Formula & Symmetry & Method & Result \\
\hline
NaMn2N3 & C2 & r²SCAN & conventional cell volume 341.3 Å³; number of atoms in the cell 36; volume per atom 9.480 Å³ \\
trigonal Pt$_{3}$S$_{4}$Se$_{2}$ & P3m1 & r²SCAN+rVV10 & conventional cell volume (Z = 1) 175.3 Å³ \\
TbPd2Sn & Fm-3m & PBEsol & conventional cell volume 300.3 Å³; number of formula units Z 4 \\
monoclinic C$_{5}$Si$_{11}$ & Pm & GFN1-xTB (tight binding) & conventional cell volume 245.7 Å³; number of atoms in the cell 16; volume per atom 15.36 Å³ \\
orthorhombic CaRh$_{2}$B$_{2}$ (calcium rhodium boride) & Fddd & r²SCAN & conventional cell volume 574.4 Å³; number of atoms in the cell 40 \\
cubic SrNi$_{3}$Sb$_{3}$ (strontium nickel antimonide) & Pm$\bar{3}$ & r²SCAN & conventional cell volume 325.5 Å³; number of atoms in the cell 14; volume per atom 23.25 Å³ \\
C2H6O2S & Cmcm & r²SCAN+rVV10 & conventional cell volume (44 atoms) 392.5 Å³ \\
fluorite TiO$_{2}$ & Fm$\bar{3}$m & LDA & conventional cell volume (Z = 4) 106.6 Å³; volume per atom 8.887 Å³ \\
In3BAl2Sb6 & Pmm2 & r²SCAN & conventional cell volume (Z = 1) 361.1 Å³; volume per atom 30.09 Å³ \\
orthorhombic CeAmZr$_{2}$O$_{7}$ (cerium americium zirconium oxide) & Imma & r²SCAN+U & conventional cell volume (44 atoms) 613.8 Å³; volume per atom 13.95 Å³ \\
hexagonal Ti$_{5}$AlSb$_{3}$ (titanium aluminum antimonide) & P6$_{3}$/mcm & r²SCAN & conventional cell volume (Z = 2) 322.2 Å³ \\
rhombohedral InGa$_{3}$Al$_{3}$P$_{7}$ (indium gallium aluminum phosphide) & R3m & PBEsol & conventional cell volume (hexagonal axes, Z = 3) 881.2 Å³ \\